Calculations on Zn₂MgMo [P4/mmm] with WC yield a cell volume V of 61.35 Å³ and a number of formula units Z of 1.